First-principles data

## HOF (P2₁2₁2₁)
PBEsol+D3(BJ) results
volume: 9 Å³ per atom

## KCd₂AlTe₄ (I-42m)
a fit to the RPA's screening (on r2SCAN's bands) results
inverse range of the screening: 1.12 Å⁻¹

## LiH₂AsO₄ (Pna2₁)
r²SCAN results
strongest Raman line: 819 cm-1
strongest Raman line percent of area: 13
strongest Raman line efficiency: 48 ×10⁻⁹ per cm per sr
total Raman efficiency: 390 ×10⁻⁹ per cm per sr
mean electronic permittivity: 2.40

## Pd7PtCu4 (P-1)
r²SCAN results
mean Bader charge (Pd): -0.11 e
mean Bader charge (Pt): -0.30 e
mean Bader charge (Cu): 0.27 e

## SCl2 (P212121)
r2SCAN+rVV10 results
volume: 25 Å³ per atom

## ordered In₁.₅Ga₂.₅C₃ (Pm)
PBEsol results
formation energy: 0.8 eV per atom

## Lu₂GeO₅ (C2/c), 600 K
r²SCAN results
frequency below which heat is carried (50%): 45 cm-1
frequency below which heat is carried (90%): 232 cm-1

## MgSeO3 (Pnma), self-trapped electron
r²SCAN results
trapping energy: 1.50 eV
level below conduction band: 3.81 eV
distortion energy: 2.31 eV
hopping barrier: 1.02 eV

## ZrNCl (Pmmn)
r2SCAN+rVV10 results
exfoliation energy: 13.7 meV/Å²
exfoliation energy: 33 meV/atom
layer ionisation energy: 6.76 eV
layer electron affinity: 4.51 eV
layer thickness between outermost nuclei: 5.65 Å

## La₃Ni₄Sn₂ (C2/m)
r²SCAN results
unscreened plasma energy of free electrons: 2.56 eV
least unscreened plasma energy over polarisations: 1.90 eV
lowest plasmon: 12.47 eV
plasmonic quality −ε1/ε2 at 633 nm: 0.00
sunlight absorbed by an opaque piece: 45 %
daylight through a 10 nm film: 26 %

## Mn5Ti3Ge2O20 (P2/m), gap: own, wavelength: 248, period: 100, width: 30, height: 150
r2SCAN+U, with independent particles results
film's refractive index n at 248 nm: 2.05
film's extinction coefficient k at 248 nm: 1.82

## Hf₃N (P6₃22)
r²SCAN results
mean Bader charge (Hf): 0.67 e
mean Bader charge (N): -2.02 e

## SrCa₇Mn₅Ti₃O₂₄ (Cm)
r2SCAN+U results
mean Bader basin volume (Sr): 14.4 Å³
mean Bader basin volume (Ca): 11.3 Å³
mean Bader basin volume (Mn): 6.6 Å³
mean Bader basin volume (Ti): 6.5 Å³
mean Bader basin volume (O): 11.9 Å³

## ordered Y₃MgAl₀.₅In₁.₅ (I4mm)
PET-MAD-S 1.6 (machine-learned potential) results
lowest optical phonon at the zone centre (negative if imaginary): 55.23 cm⁻¹

## SrSc₂Si₃O₁₀ (P2₁/m)
HSE06 results
theoretical band gap: 6.8 eV

## Rb₂AuCl (Cmcm), uniaxially strained by -2.4% along [010]
PET-OMAD-S (machine-learned potential) results
lowest optical phonon at the zone centre (negative if imaginary): 25.07 cm⁻¹

## Co₉ZnGa₂ (P4/mmm), at 8 GPa
GAM results
density of states within about 0.4 eV of the Fermi level: 1.433 states/eV per atom
spin polarisation near the Fermi level: -82.34 %
largest spin moment on one atom: 1.686 μB

## RbSrBeBr₅ (C2/c)
r2SCAN+rVV10 results
distance to the next valence band: 0.00 eV

## Li₆Ho(BO₃)₃ (P2₁/c), missing O atom, Wyckoff 4e, x = 0.41, y = 0.55, z = 0.32
DD-RSH-CAM results
remark: 4f levels left out
transition level above valence band (+2/+1): 4.93 eV
transition level below conduction band (+2/+1): 4.19 eV
transition level above valence band (+1/0): 5.26 eV
transition level below conduction band (+1/0): 3.86 eV
transition level above valence band (0/-1): 8.04 eV
transition level below conduction band (0/-1): 1.08 eV

## Bi2SiO5 (Cmc21), neutral Bi vacancy, Bi-rich
r²SCAN results
unrelaxed formation energy: 8.96 eV
change of net moment: 1 μB

## W₃CrB₂ (Fmm2)
r²SCAN results
plasma frequency: 3.99 eV
rms Fermi velocity: 3.29 ×10⁵ m/s
resistivity times mean free path: 11.6 ×10⁻¹⁶ Ω m²
lowest plasma frequency: 3.62 eV
highest plasma frequency: 4.49 eV
resistivity times mean free path along best axis: 8.64 ×10⁻¹⁶ Ω m²

## Ba₂Ni₂Si (R-3m)
r2SCAN+rVV10 results
volume: 26 Å³ per atom

## Ca₃AsN(100) [Pnma] on a TlCl(110) [Pm-3m] substrate
r2SCAN+rVV10 with HSE06 band edges results
valence offset (film less substrate): 2.54 eV
conduction offset (film less substrate): 1.90 eV

## Tl₂BeI₄ (P2₁)
r2SCAN+rVV10 results
nearest neighbours (Be–I): 2.41 Å
nearest neighbours (Tl–I): 3.40 Å